Computed values

tetragonal AuNbTi [P4/nmm], pressure: 4 GPa / DFT (r2SCAN) / DOS within ~0.2 eV of E_F: 0.853 states/eV per atom
ferroelectric TaLiO3 [R3c], -3% uniaxial deformation along [0001] / DFT (r2SCAN) / min. optical phonon freq. at Γ (imag. as negative): 142.7 cm⁻¹ / orientation-averaged phonon thermal conductivity at 300 K: 7.283 W/(m K) / lattice contribution to the thermal conductivity normal to the c axis at 300 K: 6.481 W/(m K) / c-axis lattice thermal conductivity at 300 K: 8.888 W/(m K) / orientation-averaged phonon thermal conductivity at 300 K for isotopically pure material: 7.302 W/(m K) [observed: unstrained TaLiO3 (R3c): thermal conductivity 4.2 W/(m K) (single crystal); unstrained TaLiO3 (trigonal, R3c): thermal conductivity 4.4 W/(m K)]